rhombohedral MgSn2Sb2 [R-3m] was studied in r²SCAN+rVV10, where its mass density equals 6.00 g/cc, its energy above the lowest-energy combination of other phases equals 42 meV atom⁻¹, its cohesion energy equals 3.00 eV/atom and its density of states at the Fermi level equals 0.22 per eV per atom. BaAg2GeSe2S2 [C2] was studied in r²SCAN+rVV10, where its energy above the convex hull equals 4 meV atom⁻¹, its cohesion energy equals 3.91 eV/atom and its mass density equals 5.42 g/cc. Within r²SCAN+rVV10, monoclinic Bi3AsS3 [P21/m] is found to have a mean Bader charge on bismuth atoms of 1.16 e, a mean Bader charge on arsenic atoms of -0.80 e and a mean Bader charge on sulfur atoms of -0.89 e. Holes in LaBiO3 [Pnma] was studied in HSE06 + SOC, where its Seebeck coefficient α for a doping density of 1e+18/cm³ at 900 K equals 668 uV/K, its Seebeck coefficient α for a doping density of 1e+19/cm³ at 900 K equals 470 uV/K, its Seebeck coefficient α for a doping density of 1e+20/cm³ at 900 K equals 276 uV/K and its Seebeck coefficient α for a doping density of 1e+21/cm³ at 900 K equals 108 uV/K. tetragonal CaRhN [P4/mmm] was studied in r2SCAN, where its hyperbolic window width equals 0.00 eV and its ⟨ε2^inter⟩ (800–2500 nm) equals 12. trigonal In6NP2As3 [P3m1] ((0001) plane strained biaxially by +2%) was studied in PET-OMAD-S (machine-learned potential), where its E_strained − E_unstrained equals 7.436 meV atom⁻¹ and its mean in-plane stress σ∥ (positive = tensile) equals 2.321 GPa. Within HSE06, a La-for-Hg substitution (La_Hg) in monoclinic Hg2(AsO4)F [C2/c] (8f site at (0.05, 0.25, 0.49)) is found to have a (+/0) donor level above the valence band of 2.18 eV and a (+/0) donor level below the conduction band of 0.03 eV. monoclinic SrTa2Sb2O11 [Cm] was studied in r2SCAN, where its heat of formation equals -2.37 eV/atom. orthorhombic MgTi3N4 [Cmmm] was studied in r²SCAN, for the best-conducting or the mean polarisation (remark: above a zero of ε1 at 1.88 eV that is too damped to count), where its Epl of the lowest plasmon mode (best-conducting or average polarization) equals 11.65 eV. the hexagonal aluminum nitride (10-10)/tetragonal zinc diphosphide (001) interface was studied in r²SCAN+rVV10, where its work of separation W_sep equals 1.74 J m-2, its minimum atom–atom distance between film and substrate equals 1.97 Å and its dipole-induced potential shift at the interface equals -0.232 eV. orthorhombic ScAgGa [Imm2] was studied in r2SCAN, where its Sc 3d partial density of states at the Fermi level per eV per Sc atom equals 0.78, its Ag 4d partial density of states at the Fermi level per eV per Ag atom equals 0.049, its Ga 4s partial density of states at the Fermi level per eV per Ga atom equals 0.013 and its Ga 4p partial density of states at the Fermi level per eV per Ga atom equals 0.13. Within r2SCAN, hexagonal BaCaPt8B2 [P6/mmm] is found to have an unscreened plasma energy of the conduction electrons of 3.81 eV, a lowest principal unscreened plasma frequency of 2.99 eV, an energy of the lowest plasmon mode of 15.94 eV, a quasi-static Q_LSPR (−ε1/ε2) at 633 nm of 0.08, a solar absorptance at zero transmittance of 42 % and a T_lum (film thickness 10 nm) of 24 %. Within r2SCAN, orthorhombic Sr4Ag3Ga [Pmm2] is found to have a Sr 4d partial density of states at the Fermi level per eV per Sr atom of 0.67, an Ag 4d partial density of states at the Fermi level per eV per Ag atom of 0.032, a Ga 4s partial density of states at the Fermi level per eV per Ga atom of 0.024 and a Ga 4p partial density of states at the Fermi level per eV per Ga atom of 1.12. Within r2SCAN, trigonal Ba2NiCu3Si2 [P3m1] is found to have a mean Bader charge on barium atoms of 1.15 e, a mean Bader charge on nickel atoms of -0.50 e, a mean Bader charge on copper atoms of -0.32 e and a mean Bader charge on silicon atoms of -0.41 e. La5YCu6 [Immm] was studied in r2SCAN, where its La 5d partial density of states at the Fermi level per eV per La atom equals 0.92, its La 4f partial density of states at the Fermi level per eV per La atom equals 0.12, its Y 4d partial density of states at the Fermi level per eV per Y atom equals 0.75 and its Cu 3d partial density of states at the Fermi level per eV per Cu atom equals 0.11. a-Si–B–P–O (17.6 at.% Si, 9.8 at.% B, 6.4 at.% P and 66.1 at.% O) was studied in r²SCAN+rVV10 (remark: a learned potential made the glass; this method failed its lab check; its conductivities tend to be low), where its thermal conductivity at 100 K from Allen-Feldman theory equals 0.385 W/mK, its thermal conductivity at 150 K from Allen-Feldman theory equals 0.528 W/mK, its thermal conductivity at 200 K from Allen-Feldman theory equals 0.631 W/mK, its thermal conductivity at 250 K from Allen-Feldman theory equals 0.708 W/mK, its thermal conductivity at 400 K from Allen-Feldman theory equals 0.852 W/mK and its thermal conductivity at 500 K from Allen-Feldman theory equals 0.908 W/mK.